Calculated properties

ScPdAuIn in F-43m; r2SCAN meta-GGA; interband contribution to ε_2 at 3 eV: 12; interband contribution to ε_2 at 5 eV: 9.1
Ag2 Ca2 Mg3 in C2/m; r2SCAN meta-GGA; interband contribution to ε_2 at 3 eV: 3.5; interband contribution to ε_2 at 5 eV: 2.5
Mg1 Pt9 Ta2 in P4/mmm; r2SCAN meta-GGA; interband contribution to ε_2 at 0.5 eV: 10; interband contribution to ε_2 at 0.75 eV: 18; interband contribution to ε_2 at 1 eV: 32; interband contribution to ε_2 at 1.25 eV: 38; interband contribution to ε_2 at 1.5 eV: 34; interband contribution to ε_2 at 2 eV: 34
In1 La2 Ni2 Pd5 in P4/mbm; r2SCAN meta-GGA; interband contribution to ε_2 at 0.5 eV: 81; interband contribution to ε_2 at 0.75 eV: 43; interband contribution to ε_2 at 1 eV: 35; interband contribution to ε_2 at 1.25 eV: 28; interband contribution to ε_2 at 1.5 eV: 27; interband contribution to ε_2 at 2 eV: 22
Al2 Pd4 Zn3 in C2/m; r2SCAN meta-GGA; interband contribution to ε_2 at 0.5 eV: 61; interband contribution to ε_2 at 0.75 eV: 38; interband contribution to ε_2 at 1 eV: 24; interband contribution to ε_2 at 1.25 eV: 15; interband contribution to ε_2 at 1.5 eV: 11; interband contribution to ε_2 at 2 eV: 9.1
Co1 Nb1 P2 in Pnma; r2SCAN meta-GGA; interband contribution to ε_2 at 0.5 eV: 60; interband contribution to ε_2 at 0.75 eV: 34; interband contribution to ε_2 at 1 eV: 27; interband contribution to ε_2 at 1.25 eV: 19; interband contribution to ε_2 at 1.5 eV: 16; interband contribution to ε_2 at 2 eV: 17
Ga2 La1 Mg5 in Immm; r2SCAN meta-GGA; interband contribution to ε_2 at 0.5 eV: 45; interband contribution to ε_2 at 0.75 eV: 30; interband contribution to ε_2 at 1 eV: 35; interband contribution to ε_2 at 1.25 eV: 40; interband contribution to ε_2 at 1.5 eV: 38; interband contribution to ε_2 at 2 eV: 25